Computed values

DFT (LDA) predicts that orthorhombic Zr₃Ru₆Sn₂Ge (space group #71) has a volume of the unit cell of 376.1 Å³ and a number of formula units Z of 2.

DFT-PBE predicts that tetragonal Al₂CoNi (space group #123) has a conventional cell volume of 47.79 Å³, a number of atoms in the cell of 4 and a volume per atom of 11.95 Å³.

DFT (LDA) predicts that tetragonal Tl₂MgH₄ (space group #139) has a volume of the unit cell (14 atoms) of 190.9 Å³.

r2SCAN+rVV10 predicts that orthorhombic SrSnTeSe (space group #25) has a volume of the unit cell (4 atoms) of 132.0 Å³.

PBE0 gives trigonal MgPbSnTe₃ (space group #156) a cell volume V of 185.7 Å³ and a number of formula units Z of 1.

WC gives trigonal SrCd₂As₂ (space group #164) a cell volume V (Z = 1) of 125.2 Å³ and a volume per atom of 25.04 Å³.

r2SCAN+rVV10 gives monoclinic In₂Se₅ (space group #15) a conventional cell volume (Z = 4) of 796.6 Å³.

LAK gives trigonal Mo₃Nb₃Al₂C₄ (space group #164) a volume of the conventional unit cell (12 atoms) of 159.5 Å³.